r2SCAN+rVV10 gives Sr₂BiGaS₅ (space group Cmc2₁) an E_hull of 4 meV/atom, an atomisation energy per atom of 4.26 eV/atom, a mass density of 4.68 g cm⁻³ and a ΔEf with SOC of -1.461 eV/atom. r2SCAN predicts that Na₂MgTe₂ (space group Cmc2₁) has a mass density of 3.55 g cm⁻³, an E_compound − E_competing phases of 2 meV/atom and an atomisation energy per atom of 2.79 eV/atom. r2SCAN+rVV10 gives Si(CN₂)₂(1 1 1) surface (space group Pn-3m) (remark: perhaps lowered by a distortion) a specific surface energy of 0.9 J m⁻². r2SCAN predicts that MgTiPdZn (space group F-43m) has a Ti 3d orbital occupancy per atom of 3.2, a Ti 3d-band center vs. EF (occupied states) of -1.52 eV, a Pd 4d orbital occupancy per atom of 9.4, a Pd 4d-band center vs. EF (occupied states) of -3.61 eV, a Zn 3d orbital occupancy per atom of 10 and a Zn 3d-band center vs. EF (occupied states) of -7.41 eV. PET-MAD-S 1.6 (machine-learned potential) predicts that ScNi₂Pt₂Au (space group Imm2) (+1.6% (001) biaxial strain) has a strain energy of 5.422 meV/atom and a mean biaxial stress (tension positive) of 3.476 GPa. r2SCAN+U gives CoGaAlO₄ (space group P4₁22) an average self-force constant of Co of 212 N/m, an average self-force constant of Ga of 295 N/m, an average self-force constant of Al of 314 N/m and an average self-force constant of O of 253 N/m. r2SCAN predicts that ordered PdGe₀.₅Si₀.₅ (space group P2₁/m) has an interband ε2 at 0.5 eV of 46, an interband ε2 at 0.75 eV of 26, an interband ε2 at 1 eV of 22, an interband ε2 at 1.25 eV of 19, an interband ε2 at 1.5 eV of 18 and an interband ε2 at 2 eV of 19. r2SCAN+rVV10 with HSE06 band edges predicts that Li on Mg's site in BaMgTe2 (space group Pnma) (in the growth that favours it most) (remark: further charges may be stable) has an E_form (EF at midgap) of -0.32 eV. LAK predicts that HoRh2 (space group Fd-3m) has an E_form of -0.8 eV/atom. r2SCAN predicts that Sc₄Ag₃Al (space group R-3m) has a ħω_p (intraband, unscreened) of 4.16 eV, a minimum Drude plasma frequency over polarization directions of 3.69 eV, a lowest plasmon excitation energy of 12.06 eV, a −ε′/ε″ (633 nm) of 0.01, a total solar absorptance of an opaque surface of 46 % and a T_lum (film thickness 10 nm) of 36 %. r2SCAN+SOC predicts that Na₂Cr₂SnS₆ (space group C2/m) has a MAE density of 0.036 MJ/m³ and an anisotropy energy E_ani of 0.025 meV per magnetic atom. r2SCAN+rVV10 predicts that cubic MgPd(100) grown on tetragonal Ba₂OTe(001) has a shortest nearest-neighbor distance across the interface of 2.70 Å and an interfacial dipole energy of 2.36 eV. r2SCAN with HSE06 band edges predicts that V_Al in defect chalcopyrite HgAl₂Se₄ (2b (0 0 0.5), allowed μi giving the lowest defect E_form) (remark: further charges may be stable) has an E_form (EF at midgap) of 2.49 eV. r2SCAN predicts that MoGa₂ (space group Cmcm) has a Vzz(Mo) of 5.75 ×10²¹ V/m², an electric field gradient asymmetry η at the molybdenum nucleus of 0.81, a size of the Mo NMR quadrupolar coupling CQ of 3.06 MHz and a max. NQR freq. (Mo) of 0.835 MHz. r2SCAN predicts that CuScZrS₄ (space group Imma) has a shear modulus G of 37.8 GPa, a modulus of elasticity of 98.8 GPa, a Poisson coefficient of 0.31, a mass density of 3.85 g cm⁻³, an inverse volume compressibility of 84.8 GPa and an AU of 0.25. r2SCAN shifted to the HSE06 gap gives Sr3Sc2MoO9 (space group C2/m) a n (λ = 589 nm, E at 27° to c) of 2.25, an index of refraction for b-polarized light (589 nm) of 2.26 and a refractive index for 589 nm light polarised at an angle of 46° to the a-axis of 2.26.